Calculated properties

Sr3ReH7 [P63/mmc] was studied in r2SCAN, where its E(VB) − E(VB−1) equals 0.00 eV.